Calculations on V$_3$W (space group No. 225) with PET-OMat-S (machine-learned potential) yield a unit cell volume (16 atoms) of 225.5 Å³ and a volume per atom of 14.09 Å³.
With hybrid DFT (HSE06), we obtain for Zn5SeS4 (space group I-4) a unit cell volume of 411.2 Å³ and a number of atoms in the cell of 20.
With PET-OMat-S+D3(BJ) (machine-learned potential), we obtain for Bi$_2$S$_2$Te (space group No. 12) a unit cell volume of 280.2 Å³ and a number of formula units Z of 2.
Calculations on As$_2$CoU (space group No. 129) with MACE-MPA-0 (machine-learned potential) yield a unit cell volume of 142.8 Å³, a number of atoms in the cell of 8 and a volume per atom of 17.85 Å³.